DFT results

Task: estimate the r²SCAN result for rhombohedral Ni$_{3}$In$_{2}$ (R$\bar{3}$m).
Answer: net magnetic moment 0.00 μB/formula unit

Q: What does r²SCAN give for vaesite (NiS$_{2}$)?
A: The net magnetic moment is 0.00 μB/formula unit.

Task: estimate the HSE result for Al3BO6 (Pmn21).
Answer: net magnetic moment 0.00 μB/formula unit

Q: What does GGA-PBEsol give for rhombohedral Cr$_{3}$N$_{2}$ (R$\bar{3}$m) (remark: doubtful)?
A: The net magnetic moment is 0.40 μB/formula unit.

Task: estimate the r2SCAN+rVV10 result for rhombohedral Lu$_{2}$SF$_{4}$ (R$\bar{3}$m).
Answer: net magnetic moment 0.00 μB/formula unit

Q: What does MS2 give for monoclinic SrCaFeN$_{2}$ (C2/m)?
A: The net magnetic moment is 0.00 μB/formula unit.

Task: estimate the r2SCAN+rVV10 result for hexagonal LuCoGeH$_{2}$ (P$\bar{6}$m2).
Answer: net magnetic moment 0.00 μB/formula unit

Task: estimate the r²SCAN result for monoclinic Li$_{2}$Mn$_{2}$GaTe$_{5}$ (P2$_{1}$).
Answer: net magnetic moment 9.0 μB/formula unit

Task: estimate the r²SCAN result for awaruite (FeNi$_{3}$).
Answer: net magnetic moment 5.27 μB/formula unit

Q: What does r2SCAN+U give for FeSO4 (Pnma)?
A: The net magnetic moment is 0.00 μB/formula unit.

Q: What does GGA-PBEsol give for monoclinic Fe$_{6}$Co$_{4}$MnNi (C2/m) (remark: another spin order may be lower)?
A: The net magnetic moment is 25.56 μB/formula unit.

Task: estimate the r²SCAN result for DyV2O6 (P-31m) (remark: another spin order may be lower).
Answer: net magnetic moment 4.00 μB/formula unit

Task: estimate the GGA-PBE result for hexagonal BaYSi$_{4}$ (P6/mmm).
Answer: net magnetic moment 0.00 μB/formula unit

Task: estimate the HSE result for cubic FePdNi$_{4}$ (F$\bar{4}$3m) (remark: doubtful; another spin order may be lower).
Answer: net magnetic moment 6.36 μB/formula unit

Task: estimate the optB86b-vdW result for hexagonal GdAgGe (P$\bar{6}$2m).
Answer: net magnetic moment 7.0 μB/formula unit

Q: What does r²SCAN give for triclinic Ti$_{2}$FeCoSi (P1) (remark: the magnetic order is undecided)?
A: The net magnetic moment is 2.09 μB/formula unit.

Q: What does r²SCAN give for trigonal LiMgGa (P$\bar{3}$m1)?
A: The net magnetic moment is 0.00 μB/formula unit.

Task: estimate the r²SCAN result for La2Pt3Zn14 (R-3m).
Answer: net magnetic moment 0.00 μB/formula unit

Q: What does r²SCAN give for tetragonal Ti$_{3}$ReAu$_{2}$ (P4/mmm) (remark: another spin order may be lower)?
A: The net magnetic moment is 1.05 μB/formula unit.

Task: estimate the r2SCAN+rVV10 result for cubic RhSbS (P2$_{1}$3).
Answer: net magnetic moment 0.00 μB/formula unit

Q: What does PBE+U give for monoclinic RbMnF$_{4}$ (P2$_{1}$/c)?
A: The net magnetic moment is 4.00 μB/formula unit.

Task: estimate the GGA-PBE result for K3BiSe3 (R3m).
Answer: net magnetic moment 0.00 μB/formula unit

Task: estimate the GGA-PBEsol result for orthorhombic TiTaVNbO$_{8}$ (Pmm2) (remark: another spin order may be lower).
Answer: net magnetic moment 2.50 μB/formula unit

Q: What does r²SCAN give for cubic PbPtTe (P2$_{1}$3)?
A: The net magnetic moment is 0.00 μB/formula unit.